FeLiP$_{3}$O$_{9}$ [P1]; r²SCAN+U (remark: the magnetic order is undecided); total spin moment 0.00 μB per formula unit
WNbO$_{5}$ [P$\bar{1}$]; HSEsol; magnetic moment 0.00 μB/formula unit
Pt$_{14}$VTi [P4/mmm]; r²SCAN; net magnetic moment 0.00 μB/formula unit
AgCsCl$_{2}$ [Cccm]; r²SCAN; total magnetic moment per formula unit 0.00 μB
CoMgIO$_{6}$ [P312]; r²SCAN; total spin moment per formula unit 0.00 μB
Al$_{3}$MgCa$_{2}$Si$_{3}$P [Pm]; r²SCAN; total spin moment 0.00 μB per formula unit
BaIrGa4 [Pmma]; r²SCAN; total magnetic moment per formula unit 0.00 μ_B
Fe$_{2}$Mn$_{2}$N [Cmmm]; optB88-vdW (remark: another spin order may be lower); net magnetic moment 6.55 μB per formula unit
orthorhombic CuGeO$_{3}$ [Pmma]; r²SCAN; total magnetic moment 0.00 μB per formula unit
CuBi$_{2}$F$_{12}$ [P$\bar{1}$]; r²SCAN+U+rVV10; total magnetic moment per formula unit 0.00 μ_B
Fe3Co2 [Fmmm]; DFT-LDA (remark: another spin order may be lower); total spin moment 10.32 μB/formula unit
Mn$_{3}$Ta [P3m1]; r²SCAN+rVV10; net magnetic moment 0.00 μB/formula unit